| Crystal | Symmetry | Method | Electronic DOS at the Fermi energy [per eV per atom] |
|---|---|---|---|
| LiAg4Cl7 | Cm | DFT (r2SCAN) | 0.57 |